With DFT (r2SCAN), we obtain for Zr₂ZnP in P2₁/m, monoclinic a plasma frequency ωp of 3.47 eV, a vF,rms of 4.31 ×10⁵ m/s, a ρ0λ product of 18.4 ×10⁻¹⁶ Ω m², a lowest Drude plasma frequency of 2.18 eV, a max. plasma freq. of 4.73 eV and a ρλ product along the best axis of 10.0 ×10⁻¹⁶ Ω m².